Computed values

[HISS] Ba2Se3 in P-1, (010) surface, 14.7 Å film: surface ionization potential (IP) = 4.17 eV
[rSCAN] arsenopyrite-type RhP2 (100) surface in P21/c, No. 14, 10.6 Å thick film: surface ionization potential (IP) = 5.45 eV